DFT results

ordered In1.5Ga0.5O3 [R-3, No. 148], Ga vacancy (V_Ga), position 3a, x/a = 0, y/b = 0, z/c = 0; DFT-HSE06 (remark: further charges may be stable); (+2/+1) thermodynamic transition level above the valence band edge: 0.51 eV; (+2/+1) thermodynamic transition level below the conduction band edge: 2.49 eV; (+1/0) thermodynamic transition level above the valence band edge: 1.52 eV; (+1/0) thermodynamic transition level below the conduction band edge: 1.48 eV; (0/-3) thermodynamic transition level above the valence band edge: 1.89 eV; (0/-3) thermodynamic transition level below the conduction band edge: 1.10 eV
TaURb2S6 [R-3m, No. 166]; r2SCAN+rVV10; S 3p PDOS per atom integrated over occupied states: 4.6; sulfur 3p band centre (filled states only, valence band top at zero): -2.35 eV
InZr2ScB [P4/mmm, No. 123]; DFT-r2SCAN; Zr quadrupolar coupling constant CQ (absolute value): 110 MHz; max. NQR freq. (Zr): 32.9 MHz; zz component of the In electric-field-gradient tensor in its principal axis system: -0.17 ×10²¹ V/m²; EFG asymmetry (In): 0.00; In quadrupolar coupling constant CQ (absolute value): 3.12 MHz; max. NQR freq. (In): 0.521 MHz
Ca6Sc15Th2HfO32 [Pm]; DFT-r2SCAN; V/N: 12.0 A^3/atom
GaZn [Cmcm, No. 63]; DFT-r2SCAN; width of the energy range where the principal components of Re ε differ in sign: 0.00 eV; interband ε2 averaged over 800–2500 nm: 72
P63/mmc Ti3AlC2(0001)/R-3m Ba2NF(0001) stack; r2SCAN+rVV10 (remark: this method failed a lab check: work of separation); ideal work of separation: 1.68 J m-2
GaSeS [P1, No. 1]; r2SCAN+rVV10; V/N: 23.3 A^3/atom
TaMo3 [P21/m]; DFT-r2SCAN; mean Ta Bader volume: 15.1 Å3; mean Mo Bader volume: 16.5 Å3